First-principles data

Task: estimate the DFT (PBEsol) result for NbNi₄Al (space group F-43m).
Answer: conventional cell volume 289.9 Å³ and number of atoms in the cell 24

Task: estimate the DFT (PBEsol) result for C8H28F10N4O2Ti2 (space group P21/c) (remark: not the ground state).
Answer: cell volume V 922.2 Å³ and number of formula units Z 2

Q: What does HSE06+D3 give for C₉H₁₁NO₃ (space group P1)?
A: The volume of the unit cell (Z = 1) is 217.1 Å³.

Q: What does r2SCAN+rVV10 give for Rb₂Zn₁₃Se₁₄ (space group P-4m2)?
A: The unit cell volume (Z = 1) is 678.0 Å³.

Q: What does r2SCAN+rVV10 give for Zn₄InAsSe₄ (space group R3m)?
A: The conventional cell volume (hexagonal axes, 30 atoms) is 711.0 Å³ and the volume per atom is 23.70 Å³.

Q: What does r2SCAN+U give for LiFeCl4 (space group Fdd2)?
A: The volume of the unit cell (48 atoms) is 986.9 Å³.

Task: estimate the MACE-MPA-0+D3(BJ) (machine-learned potential) result for BaCaTi₂O₆ (space group Pmm2).
Answer: cell volume V (10 atoms) 124.0 Å³

Task: estimate the r2SCAN+rVV10 result for Cu₅SeS₄ (space group C2/m).
Answer: volume of the conventional unit cell 2040 Å³ and number of formula units Z 12

Task: estimate the DFT (r2SCAN) result for YScN₂ (space group C2/m).
Answer: volume of the unit cell 209.1 Å³, number of formula units Z 4 and volume per atom 13.07 Å³

Task: estimate the r2SCAN+U result for Mg3FeO4 (space group I4/mcm).
Answer: unit cell volume 306.2 Å³ and number of formula units Z 4

Q: What does PET-OMAD-S (machine-learned potential) give for Zr₂B₃ (space group Cmcm)?
A: The volume of the unit cell is 225.5 Å³ and the number of atoms in the cell is 20.

Q: What does hybrid DFT (HSE06) give for MgCd₂Zn₂Se₅ (space group R3m)?
A: The unit cell volume (hexagonal axes) is 782.5 Å³ and the number of formula units Z is 3.

Task: estimate the DFT (r2SCAN) result for TiAl₃Cu₁₂ (space group Fmm2).
Answer: volume of the unit cell (Z = 4) 780.2 Å³ and volume per atom 12.19 Å³

Task: estimate the DFT (PBEsol) result for CsScCdF₆ (space group P312).
Answer: cell volume V (9 atoms) 181.5 Å³

Task: estimate the DFT (r2SCAN) result for In₂BSb₃ (space group P3m1).
Answer: cell volume (12 atoms) 353.3 Å³

Task: estimate the r2SCAN+U result for AgCoF8 (space group C2/m).
Answer: volume of the unit cell 258.0 Å³, number of atoms in the cell 20 and volume per atom 12.90 Å³

Q: What does DFT (r2SCAN) give for Nb₁₈CrGa₁₁ (space group C2)?
A: The unit cell volume is 1007 Å³ and the number of formula units Z is 2.

Task: estimate the r2SCAN+U result for SrBiCr₂O₆ (space group P1).
Answer: unit cell volume 116.1 Å³ and number of atoms in the cell 10

Q: What does DFT (r2SCAN) give for Na₃Re₄O₁₂ (space group Im-3)?
A: The unit cell volume is 441.6 Å³ and the number of atoms in the cell is 38.

Task: estimate the SCAN result for diamond cubic Si (space group Fd-3m).
Answer: cell volume V 160.0 Å³, number of atoms in the cell 8 and volume per atom 20.00 Å³

Q: What does DFT (PBE) give for Ba₂SbNbO₆ (space group P4/mmm)?
A: The unit cell volume is 156.0 Å³, the number of atoms in the cell is 10 and the volume per atom is 15.60 Å³.

Task: estimate the DFT (r2SCAN) result for V₄FeRu₅ (space group P4/mmm).
Answer: cell volume V 133.7 Å³ and number of atoms in the cell 10

Q: What does PBE+D3 give for Hf₃Ge₂ (space group P4/mbm)?
A: The unit cell volume (10 atoms) is 184.5 Å³.

Task: estimate the SevenNet-0 (machine-learned potential) result for FeNi3B4 (space group Cm).
Answer: unit cell volume 128.8 Å³ and number of atoms in the cell 16